DFT results

Calculations on InLaLi<sub>2</sub> (Fm-3m, no. 225) with PBEsol, harmonic yield a top-to-bottom frequency ratio of the lowest-lying gap in the PBEsol phonon spectrum (1 when there is no gap) of 2.85, a PBEsol zero-point energy of 36.3 meV atom⁻¹ and a vibrational entropy at 298 K (PBEsol) of 133.6 J/(mol K).
In the lab, CdF2 (Fm-3m) shows a linear thermal expansion coefficient of 21 10⁻⁶/K (fluorite, 298 K), a Grüneisen parameter of 2.446 (fluorite, 295 K), a heat capacity of 66.9 J/(mol K) (298.15 K) and a standard entropy of 77.4 J/(mol K) (single crystal, 298 K). Calculations on fluorite CdF2 (Fm-3m) with PET-OMAD-S (machine-learned potential) yield a mean coefficient of linear thermal expansion at room temperature of 18.01 ppm/°C, a Grüneisen constant γ at room temperature of 2.007, a C<sub>p</sub> at room temperature of 69.72 J/(mol K) and an absolute entropy at 298.15 K of 84.81 J/(mol K).
Calculations on Ba<sub>4</sub>TeSe<sub>3</sub> (Pm-3m, no. 221) with PET-OMAD-S (machine-learned potential) yield a mean coefficient of linear thermal expansion at room temperature of 16.21 ppm/°C, a Grüneisen constant γ at room temperature of 1.590, a C<sub>p</sub> at room temperature of 200.96 J/(mol K) and an absolute entropy at 298.15 K of 386.16 J/(mol K).
Calculations on InNaF<sub>4</sub> (I4<sub>1</sub>/amd, no. 141) with r2SCAN, harmonic yield a ratio of upper to lower edge energy of the lowest-energy phonon gap with the r2SCAN meta-GGA (taken as 1 if gapless) of 1, a vibrational zero-point energy at the r²SCAN level of 48.6 meV atom⁻¹, a vibrational entropy S<sub>vib</sub> at 298 K (r2SCAN) of 143.4 J/(mol K) and a r2SCAN harmonic phonon heat capacity at 298 K of 129.0 J/(mol K).
In experiments on B2O3 (phase not stated), the heat capacity is 62.761 J/(mol K) (298.15 K, crystalline). With r2SCAN+rVV10, harmonic, at constant volume, we obtain for B<sub>2</sub>O<sub>3</sub> (boron oxide) (Cc, no. 9) a r2SCAN harmonic phonon heat capacity at 298 K of 61.5 J/(mol K).
With PET-OMAD-S (machine-learned potential), we obtain for Cu<sub>4</sub>I<sub>3</sub>Cl (P-43m, no. 215) a mean coefficient of linear thermal expansion at room temperature of 17.72 ppm/°C, a Grüneisen constant γ at room temperature of 1.626, a C<sub>p</sub> at room temperature of 198.40 J/(mol K) and an absolute entropy at 298.15 K of 347.44 J/(mol K).
With harmonic phonons (PBEsol, with r2SCAN's Born charges), we obtain for Mg<sub>3</sub>CaSe<sub>4</sub> (P3m1, no. 156) a top-to-bottom frequency ratio of the lowest-lying gap in the PBEsol phonon spectrum (1 when there is no gap) of 1.2, a PBEsol zero-point energy of 32.1 meV atom⁻¹, a vibrational entropy at 298 K (PBEsol) of 280.0 J/(mol K) and a harmonic lattice specific heat at 298 K computed with the PBEsol functional of 185.6 J/(mol K).
Calculations on Co<sub>2</sub>O<sub>3</sub> (cobalt(III) oxide) (R-3c, no. 167) with PBEsol, harmonic yield a top-to-bottom frequency ratio of the lowest-lying gap in the PBEsol phonon spectrum (1 when there is no gap) of 1.08, a PBEsol zero-point energy of 85.6 meV atom⁻¹, a vibrational entropy at 298 K (PBEsol) of 60.0 J/(mol K) and a harmonic lattice specific heat at 298 K computed with the PBEsol functional of 83.0 J/(mol K).
Calculations on Ir<sub>2</sub>CrMnO<sub>5</sub>F<sub>3</sub> (Pmn2<sub>1</sub>, no. 31) with a learned potential, harmonic, on a structure that the potential relaxed and DFT didn't yield an ω<sub>upper</sub>/ω<sub>lower</sub> of the lowest phonon gap (MLIP, 1 if none) of 1.02, a zero-point vibrational energy (ZPVE) from a machine-learning interatomic potential of 70.3 meV atom⁻¹ and a vibrational entropy at 298 K by a learned potential of 216 J/(mol K).
With DFT-PBEsol, we obtain for antifluorite lithium telluride (Li2Te) a mean coefficient of linear thermal expansion at room temperature of 23.25 ppm/°C, a Grüneisen constant γ at room temperature of 1.153, a C<sub>p</sub> at room temperature of 68.76 J/(mol K) and an absolute entropy at 298.15 K of 88.83 J/(mol K).
Calculations on Ge<sub>5</sub>C (I-4m2, no. 119) with DFT-PBEsol yield a wavenumber of the lowest-lying optical phonon at the Brillouin zone centre (negative if imaginary) of 65.72 cm^-1, a mean coefficient of linear thermal expansion at room temperature of 5.745 ppm/°C, a Grüneisen constant γ at room temperature of 0.768, a C<sub>p</sub> at room temperature of 133.08 J/(mol K) and an absolute entropy at 298.15 K of 171.78 J/(mol K).
Experiment gives LaSn3 (Pm-3m) a linear thermal expansion coefficient of 18.8 10⁻⁶/K (293 K). Calculations on AuCu3-type lanthanum tristannide (LaSn3) with DFT-PBEsol yield a mean coefficient of linear thermal expansion at room temperature of 17.23 ppm/°C, a Grüneisen constant γ at room temperature of 2.073, a C<sub>p</sub> at room temperature of 102.88 J/(mol K) and an absolute entropy at 298.15 K of 191.60 J/(mol K).
Experimentally, Al (Fm-3m) has a linear thermal expansion coefficient of 23.8 10⁻⁶/K (fcc, 273 to 373 K), a Grüneisen parameter of 2.17 (298 K, from thermal expansion data), a heat capacity of 24.35 J/(mol K) (298.15 K) and a standard entropy of 28 J/(mol K) (298 K). With PET-OMAD-S (machine-learned potential), we obtain for Al (aluminum) a mean coefficient of linear thermal expansion at room temperature of 17.49 ppm/°C, a Grüneisen constant γ at room temperature of 1.832, a C<sub>p</sub> at room temperature of 23.42 J/(mol K) and an absolute entropy at 298.15 K of 26.56 J/(mol K).
Calculations on Th₂ReOs₃ (Cmcm, No. 63) with PET-MAD, by thermodynamic integration yield a melting temperature T<sub>m</sub> calculated with a foundation potential of 1657 K, a heat of fusion by a universal potential of 152.4 kJ/mol and a volume change on melting (universal potential) of 8.9 %.
With DFT-PBEsol, we obtain for Co<sub>2</sub>YSi<sub>2</sub> (I4/mmm, no. 139) a wavenumber of the lowest-lying optical phonon at the Brillouin zone centre (negative if imaginary) of 176.9 cm^-1, a mean coefficient of linear thermal expansion at room temperature of 8.189 ppm/°C, a Grüneisen constant γ at room temperature of 1.520, a C<sub>p</sub> at room temperature of 111.00 J/(mol K) and an absolute entropy at 298.15 K of 118.25 J/(mol K).
Calculations on VNa<sub>3</sub>SeS<sub>3</sub> (Cc, no. 9) with a learned potential, harmonic, at constant volume, on a structure that the potential relaxed and DFT didn't yield a harmonic phonon heat capacity at 298 K calculated with a machine-learned potential of 183.2 J/(mol K).
Calculations on TaO<sub>4</sub>Cl (P2<sub>1</sub>, no. 4) with a learned potential, harmonic, on a structure that the potential relaxed and DFT didn't yield an ω<sub>upper</sub>/ω<sub>lower</sub> of the lowest phonon gap (MLIP, 1 if none) of 1.11, a zero-point vibrational energy (ZPVE) from a machine-learning interatomic potential of 68.7 meV atom⁻¹ and a vibrational entropy at 298 K by a learned potential of 129.0 J/(mol K).
Calculations on Mg2VN3 (Cc) with PBEsol, harmonic yield a top-to-bottom frequency ratio of the lowest-lying gap in the PBEsol phonon spectrum (1 when there is no gap) of 1.01, a PBEsol zero-point energy of 79.4 meV atom⁻¹, a vibrational entropy at 298 K (PBEsol) of 86.4 J/(mol K) and a harmonic lattice specific heat at 298 K computed with the PBEsol functional of 105.0 J/(mol K).
Calculations on CoSr<sub>2</sub>O<sub>3</sub>Cl (I4mm, no. 107) with harmonic phonons (r2SCAN+U, with PBE+U's Born charges) yield an ω<sub>upper</sub>/ω<sub>lower</sub> of the lowest-lying phonon gap (r2SCAN+U, 1 if none) of 1.1, a phonon zero-point energy E<sub>ZP</sub> from r2SCAN with a Hubbard U correction of 47.5 meV atom⁻¹, a lattice vibrational entropy at 298 K from r²SCAN+U harmonic phonons of 186.2 J/(mol K) and a vibrational heat capacity C<sub>v</sub> at 298 K from r2SCAN+U harmonic phonons of 149.8 J/(mol K).
With a learned potential, quasi-harmonic to first order, at constant pressure, on a structure that the potential relaxed and DFT didn't, we obtain for LaCaON (F-43m, no. 216) a heat capacity at constant pressure at 300 K by a learned potential of 88.4 J/(mol K).
With PET-OMAD-S (machine-learned potential), we obtain for AlNb (I4<sub>1</sub>/amd, no. 141) an absolute entropy at 298.15 K of 54.86 J/(mol K).
With r2SCAN+U, quasi-harmonic to first order, at constant pressure, with the electrons' part, if any, we obtain for Ni3MnO4 (Cmmm) a constant-pressure heat capacity C<sub>p</sub> at room temperature calculated with r2SCAN+U of 167.2 J/(mol K).
Calculations on AlAg (I4<sub>1</sub>/amd, no. 141) with DFT-PBEsol yield a wavenumber of the lowest-lying optical phonon at the Brillouin zone centre (negative if imaginary) of 103.9 cm^-1, a mean coefficient of linear thermal expansion at room temperature of 20.50 ppm/°C, a CTE perpendicular to c at room temperature of 17.68 ppm/°C, a linear thermal expansion coefficient parallel to the c axis at room temperature of 26.14 ppm/°C, a Grüneisen constant γ at room temperature of 2.576 and a C<sub>p</sub> at room temperature of 50.16 J/(mol K).
With PET-OMAD-S (machine-learned potential), we obtain for CsCl-type RhMg a mean coefficient of linear thermal expansion at room temperature of 12.56 ppm/°C, a Grüneisen constant γ at room temperature of 1.776, a C<sub>p</sub> at room temperature of 46.36 J/(mol K) and an absolute entropy at 298.15 K of 58.06 J/(mol K).